aluminium diboride (AlB₂) (#191) by PBEsol -> cell volume 25.44 Å³, number of formula units Z 1, volume per atom 8.479 Å³
Cu₂GaInO₄ (#12) by PBEsol -> cell volume 196.9 Å³, number of formula units Z 2
AgNbO3 (Pbcm) by PBE -> cell volume (40 atoms) 504.8 Å³, volume per atom 12.62 Å³
Lu₅Si₃ (#193) by PBE0 -> cell volume (16 atoms) 361.4 Å³
N₆TiZr₅ (#164) by r2SCAN -> cell volume (Z = 1) 139.7 Å³, volume per atom 11.64 Å³
AcISnTh (#160) by r2SCAN -> cell volume (hexagonal axes) 438.1 Å³, number of atoms in the cell 12
Ga2AlAs2P (P3m1) by GAM -> cell volume 277.7 Å³, number of atoms in the cell 12
Rb6O2Te (Fm-3m) by r2SCAN -> cell volume 1387 Å³, number of atoms in the cell 36